β-TaNO in P21/c (at 20 GPa) was studied in HSE06 hybrid DFT, where its longest distance from Ta to its first shell of neighbours equals 2.129 Å and its change in volume equals -5.831 %.